Simulation summary

[r2SCAN+rVV10] AsP5Sn6 (Cm): cell volume V = 622.4 Å³, number of atoms in the cell = 24, volume per atom = 25.93 Å³
[r2SCAN+U+rVV10] Br2Cu (C2/m): cell volume V = 150.1 Å³, number of formula units Z = 2
[optB88-vdW] PbSnTe2 (R3m): cell volume V (hexagonal axes) = 422.4 Å³, number of atoms in the cell = 12
[PET-MAD-S 1.6 (machine-learned potential)] LaPd6Te2 (I4mm): cell volume V (Z = 2) = 368.9 Å³
[r2SCAN] BaMgOS (Cmcm): cell volume V = 327.4 Å³, number of formula units Z = 4, volume per atom = 20.46 Å³
[LDA] ZrSi3O8 (Cmmm): cell volume V = 211.7 Å³, number of formula units Z = 2
[HSE06] HgMg5Rh (C2/m): cell volume V (14 atoms) = 284.4 Å³
[r2SCAN] Cu2BeGeSe4 (I-4): cell volume V (Z = 2) = 324.0 Å³, volume per atom = 20.25 Å³
[r2SCAN+rVV10] F4La2Te (R-3m): cell volume V (hexagonal axes, 21 atoms) = 374.9 Å³
[r2SCAN] Sc2Al2C3 (R-3m): cell volume V (hexagonal axes, Z = 3) = 253.1 Å³
[LDA] GeMgO2 (P6_3mc): cell volume V (Z = 2) = 104.5 Å³, volume per atom = 13.06 Å³
[PET-OMAD-S (machine-learned potential)] LaScAg2Cd2As4 (P3m1): cell volume V (Z = 2) = 437.3 Å³
[PET-OMat-S+D3(BJ) (machine-learned potential)] chalcopyrite AgGaSe2: cell volume V = 395.1 Å³, number of formula units Z = 4
[PBEsol] In4PAs2Sb (Pmm2): cell volume V = 231.5 Å³, number of formula units Z = 1
[MACE-MPA-0 (machine-learned potential)] O4PbZr (I4_1md): cell volume V (Z = 4) = 338.1 Å³
[rMS-RPBEl] OTi2Zr (Cmmm): cell volume V = 119.9 Å³, number of atoms in the cell = 8
[GAM] YSn2 (I41/amd) (remark: doubtful: it relaxed to a cell whose proportions differ from the given one's by over 8%): cell volume V (Z = 4) = 356.9 Å³
[r2SCAN] Al2LaPd5 (I4/mmm): cell volume V (Z = 2) = 264.2 Å³, volume per atom = 16.51 Å³
[r2SCAN] AcAgAlNbO6 (R3): cell volume V (hexagonal axes) = 356.4 Å³, number of formula units Z = 3
[r2SCAN] K3Cu2AgC6 (C2/m): cell volume V = 547.7 Å³, number of formula units Z = 2
[r2SCAN+rVV10] Co3I14Li6 (P-1): cell volume V (Z = 1) = 674.1 Å³
[GFN1-xTB (tight binding)] Ga4O4Si (I-4): cell volume V (Z = 2) = 313.4 Å³, volume per atom = 17.41 Å³
[r2SCAN+SOC] Al2RhRu3Ti2 (I-4m2): cell volume V (Z = 2) = 221.1 Å³
[r2SCAN] HfNiSi2 (P4/nmm): cell volume V = 118.0 Å³, number of atoms in the cell = 8, volume per atom = 14.75 Å³
[r2SCAN] Ag3BO3 (R-3c): cell volume V (hexagonal axes) = 1145 Å³, number of formula units Z = 12, volume per atom = 13.63 Å³
[r2SCAN] Hf2InTe4 (P2/m): cell volume V = 237.2 Å³, number of formula units Z = 1
[PET-OMat-S (machine-learned potential)] KMg2NaP2 (P4mm): cell volume V = 142.0 Å³, number of formula units Z = 1
[r2SCAN+rVV10] C8H9F2N3O4 (P2_1): cell volume V = 452.4 Å³, number of atoms in the cell = 52, volume per atom = 8.700 Å³
[r2SCAN+rVV10] F6H3N (P2_1): cell volume V = 215.4 Å³, number of formula units Z = 2, volume per atom = 10.77 Å³
[PBEsol] Co (Fm-3m): cell volume V = 42.11 Å³, number of atoms in the cell = 4, volume per atom = 10.53 Å³
[PBE] HfMnZr (Imma): cell volume V (Z = 4) = 221.7 Å³
[PBEsol] CuRh4 (I4/mmm): cell volume V (Z = 2) = 131.4 Å³